First-principles data

Calculations on SnRh$_2$Y (space group Fm$\bar{3}$m, #225) with r²SCAN yield a cell volume V (Z = 4) of 289.1 Å³ and a volume per atom of 18.07 Å³.
Calculations on Ti$_2$KF$_6$ (space group P4/nmm, #129) with r2SCAN+U yield a cell volume V (18 atoms) of 274.1 Å³.